When Ni3Sb2Se2 (C2/m, No. 12) is calculated with r²SCAN, the mean net atomic charge of Ni from Bader analysis is 0.10 e, the mean net atomic charge of Sb from Bader analysis is 0.31 e and the mean net atomic charge of Se from Bader analysis is -0.45 e.

When B6P (10-11) on top of CoCr2O4 (110) is calculated with r2SCAN+rVV10, the work of separation is 1.93 J m-2, the smallest cross-interface atomic separation is 1.41 Å and the interface dipole Δ is 0.816 eV.

We ran r²SCAN on GdCu3(OH)6Cl3 (P-3m1, No. 164) and found that its mean atomic volume is 11.8 Å³ per atom.

When RbKCd2P2 (P-3m1, No. 164) is calculated with PET-OMAD-S (machine-learned potential), the polycrystalline shear modulus in the Voigt-Reuss-Hill approximation is 20.25 GPa, the isotropic Young's modulus in the Voigt–Reuss–Hill (VRH) scheme is 49.78 GPa, the elastic stiffness coefficient c11 is 90.25 GPa, the elastic stiffness coefficient c12 is 34.24 GPa, the elastic stiffness coefficient c13 is 8.81 GPa and the elastic stiffness coefficient c33 is 34.06 GPa.

When CoAsS (P2_13, No. 198) is calculated with r²SCAN, the ion-clamped dielectric constant is 18.8, the ionic permittivity is 4.11, the index of refraction is 4.34, the optical anisotropy Δn is 0.000, the below-gap reflectance is 0.391 and the electronic polarizability volume is 8.78 Å³ per formula unit.

We ran r²SCAN on BaRhN (P42/mmc) and found that its V_zz(Ba) is -15.5 ×10²¹ V/m², its asymmetry parameter of the electric field gradient at Ba is 0.00, its magnitude of e²qQ/h at the Ba site is 88.3 MHz, its highest nuclear quadrupole resonance frequency of barium is 44.1 MHz, its V_zz(Rh) is -14.7 ×10²¹ V/m² and its asymmetry parameter of the electric field gradient at Rh is 0.24.

We ran HISS on MoPt2Cu (Pmmm) and found that its mean density of states in a window of roughly ±0.2 eV centred on E_F is 0.484 states/eV per atom and its average band velocity magnitude at E_F is 6.603 10⁵ m/s.

We ran PBEsol on the KMo4O6(310) surface (P4/mbm, No. 127) and found that its surface energy per unit area is 1.40 J m-2.